Computed values

Task: estimate the r2SCAN result for Ga2TaZn [I-4m2].
Answer: E_hull 40 meV atom⁻¹, cohesion energy 3.94 eV/atom, density of states at the Fermi energy 0.26 per eV per atom, γ_bare 2.44 mJ/(mol K²), crystal density 10.36 g/cm^3 and DFT+SOC formation energy -0.168 eV/atom

Task: estimate the r2SCAN result for AuBaGa2Sn [I4mm].
Answer: E_hull 0.0 meV atom⁻¹, cohesion energy 3.47 eV/atom, density of states at the Fermi energy 0.40 per eV per atom, γ_bare 4.75 mJ/(mol K²), crystal density 7.96 g/cm^3 and DFT+SOC formation energy -0.601 eV/atom

Q: What does r2SCAN give for VZn6 [Fm-3m]?
A: The E_hull is 44 meV atom⁻¹, the cohesion energy is 1.95 eV/atom, the density of states at the Fermi energy is 0.45 per eV per atom, the γ_bare is 7.49 mJ/(mol K²) and the crystal density is 6.76 g/cm^3.

Q: What does r2SCAN give for Ga4As3N [P-43m]?
A: The E_hull is 221 meV atom⁻¹, the cohesion energy is 3.38 eV/atom, the density of states at the Fermi energy is 0.05 per eV per atom, the γ_bare is 0.88 mJ/(mol K²) and the crystal density is 5.54 g/cm^3.

Task: estimate the r2SCAN result for NNbTi2Zn [P4/mmm].
Answer: E_hull 115 meV atom⁻¹, cohesion energy 5.25 eV/atom, density of states at the Fermi energy 0.28 per eV per atom, γ_bare 3.25 mJ/(mol K²) and crystal density 6.32 g/cm^3

Q: What does r2SCAN give for Ca2Ga7Ge [P-4m2]?
A: The E_hull is 47 meV atom⁻¹, the cohesion energy is 3.16 eV/atom, the density of states at the Fermi energy is 0.21 per eV per atom, the γ_bare is 5.0 mJ/(mol K²) and the crystal density is 5.27 g/cm^3.

Q: What does r2SCAN give for AlHf4In [C2/m]?
A: The E_hull is 51 meV atom⁻¹, the cohesion energy is 5.48 eV/atom, the density of states at the Fermi energy is 0.46 per eV per atom, the γ_bare is 6.48 mJ/(mol K²), the crystal density is 11.36 g/cm^3 and the DFT+SOC formation energy is -0.244 eV/atom.

Q: What does r2SCAN give for Ag2Ga2MgZn2 [C2/m]?
A: The E_hull is 71 meV atom⁻¹, the cohesion energy is 2.32 eV/atom, the density of states at the Fermi energy is 0.26 per eV per atom, the γ_bare is 4.27 mJ/(mol K²) and the crystal density is 7.24 g/cm^3.

Task: estimate the r2SCAN result for NiMnS4 [Imma].
Answer: E_hull 80 meV atom⁻¹, cohesion energy 3.81 eV/atom, density of states at the Fermi energy 0.10 per eV per atom, γ_bare 1.38 mJ/(mol K²) and crystal density 3.75 g/cm^3

Task: estimate the r2SCAN result for AsCaH2Ni [P6_3/mmc].
Answer: E_hull 0.0 meV atom⁻¹, cohesion energy 3.47 eV/atom, density of states at the Fermi energy 0.20 per eV per atom, γ_bare 2.40 mJ/(mol K²) and crystal density 4.89 g/cm^3

Task: estimate the r2SCAN result for Y3Ga5 [Cmcm].
Answer: E_hull 39 meV atom⁻¹, cohesion energy 4.05 eV/atom, density of states at the Fermi energy 0.49 per eV per atom, γ_bare 9.20 mJ/(mol K²) and crystal density 6.05 g/cm^3

Task: estimate the r2SCAN result for Cu10HfSc [Pmmm].
Answer: E_hull 68 meV atom⁻¹, cohesion energy 4.19 eV/atom, density of states at the Fermi energy 0.66 per eV per atom, γ_bare 18.6 mJ/(mol K²), crystal density 8.77 g/cm^3 and DFT+SOC formation energy -0.082 eV/atom